Zr2Te3F2 in No. 2; r2SCAN+rVV10; volume of the unit cell (56 atoms) 1412 Å³
Bi2GeTe4 in R-3m; r²SCAN; volume of the unit cell (hexagonal axes) 707.1 Å³; number of formula units Z 3
Y2Co6Al3B in P-6m2; MACE-MPA-0 (machine-learned potential); volume of the unit cell 167.1 Å³; number of formula units Z 1
PbBiAsO5 in No. 2; SevenNet-0 (machine-learned potential); volume of the unit cell 276.7 Å³; number of formula units Z 2; volume per atom 17.29 Å³
CoSn in No. 194; r²SCAN; volume of the unit cell (Z = 2) 66.81 Å³
MgZrIrNi in No. 216; r²SCAN; volume of the unit cell (Z = 4) 252.3 Å³
Ba2PdAu6Si in R-3m; r²SCAN; volume of the unit cell (hexagonal axes, 30 atoms) 723.3 Å³
LaIr2Si2N in No. 139; r²SCAN; volume of the unit cell 192.0 Å³; number of atoms in the cell 12
TaScS2 in No. 187; PW91; volume of the unit cell (4 atoms) 80.29 Å³
ordered Hf0.5Zr0.5F4 in No. 3; PET-MAD-S 1.6+D3(BJ) (machine-learned potential); volume of the unit cell 120.4 Å³; number of atoms in the cell 10
Ta2Nb2Se3S3 in No. 6; HISS+SOC; volume of the unit cell 189.6 Å³; number of formula units Z 1
Ca2VPt7P3 in No. 119; r²SCAN; volume of the unit cell 435.5 Å³; number of formula units Z 2
SrNiPuO6 in No. 15; r2SCAN+U; volume of the unit cell 511.6 Å³; number of formula units Z 4
Cs3Ag2F6 in No. 15; HSE06+D3; volume of the unit cell (Z = 4) 912.1 Å³; volume per atom 20.73 Å³
Sr2RuSnO6 in No. 123; PBE (remark: not the ground state); volume of the unit cell 132.2 Å³; number of formula units Z 1
Sc2Ta2BC2 in No. 1; r²SCAN; volume of the unit cell (14 atoms) 196.5 Å³; volume per atom 14.03 Å³